K2HgSe in Fm-3m was studied in PBEsol, where its C44 equals 14.67 GPa, its Poisson's ratio νH in the Hill approximation equals 0.254, its polycrystalline longitudinal elastic wave velocity vl equals 2.733 km s⁻¹, its transverse wave speed cT in a polycrystalline solid equals 1.569 km s⁻¹ and its Debye temperature (elastic) equals 167.2 K.

Within MACE-MPA-0 (machine-learned potential), Ta2MoSi2 in P4/mbm is found to have a C44 of 160.0 GPa, a Poisson's ratio νH in the Hill approximation of 0.288, a polycrystalline longitudinal elastic wave velocity vl of 5.890 km s⁻¹, a transverse wave speed cT in a polycrystalline solid of 3.216 km s⁻¹ and a Debye temperature (elastic) of 435.2 K.

Within PET-MAD-S 1.6 (machine-learned potential), CaPdLiZn in R3m, no. 160 is found to have a C44 of 17.52 GPa, a Poisson's ratio νH in the Hill approximation of 0.317, a polycrystalline longitudinal elastic wave velocity vl of 3.990 km s⁻¹, a transverse wave speed cT in a polycrystalline solid of 2.066 km s⁻¹ and a Debye temperature (elastic) of 251.9 K.

Within PBEsol, ScSiGeTaO8 in I-4m2, no. 119 is found to have a C44 of 97.06 GPa, a maximum zone-centre vibrational frequency of the computational cell of 1005 1/cm, a ΔE_mix vs. I-4m2 ScSi2TaO8 and I-4m2 ScGe2TaO8 of 7.543 meV atom⁻¹, a Poisson's ratio νH in the Hill approximation of 0.308, a polycrystalline longitudinal elastic wave velocity vl of 7.754 km s⁻¹ and a transverse wave speed cT in a polycrystalline solid of 4.087 km s⁻¹.

Within r2SCAN, La2PtAuGa4Al8 in I4/mmm, no. 139 is found to have a C44 of 72.98 GPa, a Poisson's ratio νH in the Hill approximation of 0.240, a polycrystalline longitudinal elastic wave velocity vl of 5.297 km s⁻¹, a transverse wave speed cT in a polycrystalline solid of 3.099 km s⁻¹ and a Debye temperature (elastic) of 382.5 K.

Within MACE-MPA-0 (machine-learned potential), Ca5Al4Sn in P4/mmm, no. 123 is found to have a C44 of 40.91 GPa, a Poisson's ratio νH in the Hill approximation of 0.204, a polycrystalline longitudinal elastic wave velocity vl of 5.147 km s⁻¹, a transverse wave speed cT in a polycrystalline solid of 3.139 km s⁻¹ and a Debye temperature (elastic) of 348.9 K.

ScFeB2O6 in R-3, no. 148 was studied in PET-OMat-S (machine-learned potential) (remark: not the ground state), where its C44 equals 74.75 GPa, its Poisson's ratio νH in the Hill approximation equals 0.277, its polycrystalline longitudinal elastic wave velocity vl equals 8.736 km s⁻¹, its transverse wave speed cT in a polycrystalline solid equals 4.850 km s⁻¹ and its Debye temperature (elastic) equals 752.2 K.

Within SevenNet-0 (machine-learned potential), InAlS2 in R-3m is found to have a C44 of 14.07 GPa, a Poisson's ratio νH in the Hill approximation of 0.312, a polycrystalline longitudinal elastic wave velocity vl of 4.391 km s⁻¹, a transverse wave speed cT in a polycrystalline solid of 2.294 km s⁻¹ and a Debye temperature (elastic) of 278.0 K.